rhombohedral SnGeSi8 in R3m, no. 160 | PET-OMAD-S (machine-learned potential) | unit cell volume (hexagonal axes, 30 atoms): 645.3 Å³
monoclinic TiTaC in P21/m, no. 11 | r2SCAN+SOC | unit cell volume (Z = 2): 80.74 Å³ | volume per atom: 13.46 Å³
trigonal HfGeSi2Se8 in P3m1, no. 156 | DFT-PBE | volume of the conventional unit cell (12 atoms): 602.3 Å³
tetragonal TiVN in P4/nmm, no. 129 | r2SCAN+rVV10 | volume of the unit cell: 65.46 Å³ | number of formula units Z: 2 | volume per atom: 10.91 Å³